Calculated properties

HfO2 (space group Pca21), vacancy of Hf next to interstitial H / hybrid DFT (HSE06) (remark: v_Hf–H_i(-5) may not be converged; shallow levels aren't counted) / lowest stable charge: -5 e